We ran r2SCAN + spin-orbit coupling on Ga2O3 (Cmc21) and found that its SOC-corrected r2SCAN band gap is 3.18 eV. Experimentally, Ga2O3 (C2/m) has a band gap of 4.9 eV (bulk).
We ran r2SCAN + spin-orbit coupling on C13H12Br2N2OZn (P-1) and found that its SOC-corrected r2SCAN band gap is 2.50 eV.
We ran r2SCAN + spin-orbit coupling on ZnAg2Ba2O2Se2 (I4/mmm) and found that its SOC-corrected r2SCAN band gap is 0.78 eV.
When TlRbCs2Cl4 (P2/m) is calculated with r2SCAN + spin-orbit coupling, the SOC-corrected r2SCAN band gap is 4.13 eV.